Computed values

AgAlTe2 (space group P-4m2); DFT (PBEsol); lowest optical phonon at the zone centre (negative if imaginary) 39.26 cm⁻¹; mean linear thermal expansion coefficient at 300 K 4.950 10⁻⁶/K; mean Grüneisen parameter at 300 K 0.569; heat capacity at constant pressure at 300 K 94.84 J/(mol K); entropy at 298.15 K 166.68 J/(mol K)
Cu(BF4)F (space group C2/c); DFT (r2SCAN); vibrational entropy (50 K) 20.3 J/(mol K); vibrational entropy (100 K) 53.9 J/(mol K); vibrational entropy (200 K) 112.0 J/(mol K); vibrational entropy (298 K) 157.5 J/(mol K); vibrational entropy (600 K) 256.9 J/(mol K); vibrational entropy (1000 K) 339.5 J/(mol K)
YScCF2 (space group P3m1); DFT (r2SCAN); vibrational entropy (50 K) 4.5 J/(mol K); vibrational entropy (100 K) 23.5 J/(mol K); vibrational entropy (200 K) 70.0 J/(mol K); vibrational entropy (298 K) 108.0 J/(mol K); vibrational entropy (600 K) 187.0 J/(mol K); vibrational entropy (1000 K) 248.5 J/(mol K)
tetragonal NiRuRh$_{6}$ (space group P4/mmm); DFT (r2SCAN); energy above hull 24 meV/atom; cohesive energy 5.43 eV/atom; states at Fermi level 1.04 per eV per atom; unenhanced Sommerfeld coefficient 19.68 mJ/(mol K²); density 12.07 g/cm³
tetragonal V$_{6}$InSn (space group P4/mmm), double counting: fixed, bands: pbesol, kelvin: 600; PBEsol+DMFT at 600 K with a fixed double counting; magnetic ions' share of the states at the poorer edge of the gap by DMFT, taken as 0 if there is no gap or a wide band sets it 0.00 %; electronic heat capacity coefficient by DMFT 56 mJ/(mol K²)
tetragonal ZrNbTi$_{2}$V$_{2}$Ru$_{2}$ (space group P$\bar{4}$m2); PBEsol+DMFT; electronic heat capacity coefficient γ 65.704 mJ/(mol K²)
orthorhombic MoCo$_{2}$ (space group Cmcm); PBEsol+DMFT; electronic heat capacity coefficient γ 10.407 mJ/(mol K²)
tetragonal Nb$_{2}$VB$_{2}$ (space group P4/mbm); DFT (r2SCAN); energy above hull 0.0 meV/atom; cohesive energy 6.76 eV/atom; states at Fermi level 0.32 per eV per atom; unenhanced Sommerfeld coefficient 3.75 mJ/(mol K²); density 7.30 g/cm³
Sc5NiRh4 (space group P4/mmm); DFT (r2SCAN); energy above hull 7 meV/atom; cohesive energy 5.60 eV/atom; states at Fermi level 0.44 per eV per atom; unenhanced Sommerfeld coefficient 10.3 mJ/(mol K²); density 7.06 g/cm³
PtGa with Al on 5 of 12 Ga sites; DFT (r2SCAN); volume change on forming from the elements -11.1 %; heat of formation -0.857 eV/atom; energy above competing phases -0.000088 eV/atom
rhombohedral Y$_{2}$Mn$_{3}$Ni (space group R$\bar{3}$m), double counting: fixed, bands: pbesol, kelvin: 600; PBEsol+DMFT at 600 K with a fixed double counting; magnetic ions' share of the states at the poorer edge of the gap by DMFT, taken as 0 if there is no gap or a wide band sets it 0.00 %; electronic heat capacity coefficient by DMFT 28.8 mJ/(mol K²)
orthorhombic Zr$_{2}$IrPt (space group Pmc2$_{1}$); DFT (r2SCAN); energy above hull 8 meV/atom; cohesive energy 7.13 eV/atom; states at Fermi level 0.79 per eV per atom; unenhanced Sommerfeld coefficient 7.44 mJ/(mol K²); density 12.6 g/cm³; formation energy with spin-orbit coupling -1.072 eV/atom
orthorhombic W$_{2}$Au$_{10}$Zn$_{3}$Pd (space group Amm2), -0.5% equibiaxial strain in (001); PBEsol+DMFT; electronic heat capacity coefficient γ 16.05 mJ/(mol K²)
tetragonal MgZr$_{3}$Ti$_{2}$ (space group P4/mmm); PBEsol+DMFT; electronic heat capacity coefficient γ 17.898 mJ/(mol K²)
tetragonal Mg$_{2}$ZnWN$_{4}$ (space group I$\bar{4}$2m); DFT (r2SCAN); isochoric heat capacity (50 K) 19.2 J/(mol K); isochoric heat capacity (100 K) 54.4 J/(mol K); isochoric heat capacity (200 K) 109.6 J/(mol K); isochoric heat capacity (298 K) 143.2 J/(mol K); isochoric heat capacity (600 K) 180.8 J/(mol K); isochoric heat capacity (1000 K) 192.0 J/(mol K)
trigonal VSn$_{3}$Se$_{8}$ (space group P$\bar{3}$m1); PBEsol+DMFT; electronic heat capacity coefficient γ 45.40 mJ/(mol K²)
tetragonal Sc$_{5}$Co$_{2}$Ni (space group I4/mcm); DFT (r2SCAN); energy above hull 75 meV/atom; cohesive energy 4.48 eV/atom; states at Fermi level 0.66 per eV per atom; unenhanced Sommerfeld coefficient 12.48 mJ/(mol K²); density 4.58 g/cm³
MgPtSn2 (space group Cmcm); DFT (r2SCAN); energy above hull 138 meV/atom; cohesive energy 3.89 eV/atom; states at Fermi level 0.29 per eV per atom; unenhanced Sommerfeld coefficient 2.76 mJ/(mol K²); density 8.86 g/cm³; formation energy with spin-orbit coupling -0.393 eV/atom
RbTi2Cl8 (space group P-1); r2SCAN+U+rVV10; energy above hull 127 meV/atom; states at Fermi level 0.93 per eV per atom; unenhanced Sommerfeld coefficient 24.1 mJ/(mol K²); density 2.44 g/cm³
orthorhombic Tl$_{3}$Se$_{2}$S (space group Immm); r2SCAN+rVV10; energy above hull 30 meV/atom; cohesive energy 2.92 eV/atom; states at Fermi level 0.38 per eV per atom; unenhanced Sommerfeld coefficient 5.34 mJ/(mol K²); density 8.60 g/cm³; formation energy with spin-orbit coupling -0.284 eV/atom
monoclinic Pd$_{2}$Zn$_{6}$Al (space group C2/m); DFT (r2SCAN); energy above hull 112 meV/atom; cohesive energy 2.58 eV/atom; states at Fermi level 0.29 per eV per atom; unenhanced Sommerfeld coefficient 6.12 mJ/(mol K²); density 8.03 g/cm³
tetragonal MgCoGa$_{5}$ (space group P4/mmm); DFT (r2SCAN); energy above hull 68 meV/atom; cohesive energy 3.05 eV/atom; states at Fermi level 0.39 per eV per atom; unenhanced Sommerfeld coefficient 6.51 mJ/(mol K²); density 6.41 g/cm³
tetragonal ScMg$_{2}$Zr$_{2}$ (space group I4/mmm); DFT (r2SCAN); energy above hull 59 meV/atom; cohesive energy 3.75 eV/atom; states at Fermi level 0.93 per eV per atom; unenhanced Sommerfeld coefficient 10.95 mJ/(mol K²); density 4.02 g/cm³
In2BiAs (space group P-4m2); r2SCAN+rVV10; energy above hull 45 meV/atom; cohesive energy 2.88 eV/atom; states at Fermi level 0.008 per eV per atom; unenhanced Sommerfeld coefficient 0.08 mJ/(mol K²); density 6.51 g/cm³; formation energy with spin-orbit coupling -0.148 eV/atom
monoclinic ordered Si$_{0.5}$Sn$_{0.5}$O$_{2}$ (space group P2$_{1}$/c); DFT (r2SCAN); lowest optical phonon at the zone centre (negative if imaginary) 146.1 cm⁻¹; mean linear thermal expansion coefficient at 300 K 5.028 10⁻⁶/K; mean Grüneisen parameter at 300 K 1.261; heat capacity at constant pressure at 300 K 49.62 J/(mol K); entropy at 298.15 K 39.21 J/(mol K)
(100) tetragonal TaIrNiZn surface (space group I$\bar{4}$m2), 3.9 Å slab; PBEsol+DMFT; electronic heat capacity coefficient γ 4.304 mJ/(mol K²)
trigonal Mg$_{6}$Ga$_{10}$Al (space group P$\bar{3}$1m); DFT (r2SCAN); energy above hull 146 meV/atom; cohesive energy 2.49 eV/atom; states at Fermi level 0.37 per eV per atom; unenhanced Sommerfeld coefficient 14.8 mJ/(mol K²); density 4.52 g/cm³
triclinic MnPd$_{3}$Au$_{6}$ (space group P$\bar{1}$); DFT (r2SCAN); energy above hull 33 meV/atom; cohesive energy 3.79 eV/atom; states at Fermi level 0.30 per eV per atom; unenhanced Sommerfeld coefficient 7.2 mJ/(mol K²); density 15.68 g/cm³; formation energy with spin-orbit coupling -0.191 eV/atom
rhombohedral Ni$_{3}$Se$_{2}$; DFT (r2SCAN); isochoric heat capacity (50 K) 25.5 J/(mol K); isochoric heat capacity (100 K) 71.0 J/(mol K); isochoric heat capacity (200 K) 106.5 J/(mol K); isochoric heat capacity (298 K) 116.0 J/(mol K); isochoric heat capacity (600 K) 122.5 J/(mol K); isochoric heat capacity (1000 K) 124.0 J/(mol K)
monoclinic BaAu$_{2}$Bi$_{2}$ (space group P2$_{1}$/m); r2SCAN+rVV10; energy above hull 0.0 meV/atom; cohesive energy 3.56 eV/atom; states at Fermi level 0.32 per eV per atom; unenhanced Sommerfeld coefficient 3.80 mJ/(mol K²); density 11.13 g/cm³; formation energy with spin-orbit coupling -0.544 eV/atom
Ir2Co3PtAl2 (space group Pmmm), +1% biaxial strain in the (001) plane; PBEsol+DMFT; electronic heat capacity coefficient γ 58.032 mJ/(mol K²)
VCo (space group Pm-3m), on the lattice of VRu; PBEsol+DMFT; electronic heat capacity coefficient γ 40.80 mJ/(mol K²)